## orthorhombic Ag₃VSe₂S₂ [Cmm2, no. 35]
r²SCAN+rVV10 results
volume per atom: 26.9 Å³/atom

## orthorhombic C₁₂H₁₂DyNaO₁₂ [C222₁, no. 20]
r²SCAN+rVV10 results
conduction-band effective mass: 3.50 mₑ